| Formula | Symmetry | Case | Functional | Result |
|---|---|---|---|---|
| CsLaZnTe3 | Cmcm | - | r²SCAN+rVV10 | lattice vibrational free energy at 50 K 15 meV/atom; lattice vibrational free energy at 100 K 6 meV/atom; lattice vibrational free energy at 200 K -27 meV/atom; lattice vibrational free energy at 298 K -71 meV/atom; lattice vibrational free energy at 600 K -253 meV/atom; lattice vibrational free energy at 1000 K -554 meV/atom |
| P3RhSi3 | P2_1 | (100)-oriented surface, terminated by half a layer of Si over P, P, Si and Si and, on the other side, terminated by half a layer of Si over Si2P | r²SCAN | mean specific surface energy 1.46 J m⁻²; azimuthally averaged mean surface stress (tensile > 0) 0.6 N/m |